First-principles data

W3Al2GeSi3 (0 0 1) surface (C2) | DFT (r2SCAN) | surface formation energy: 2.24 J m⁻²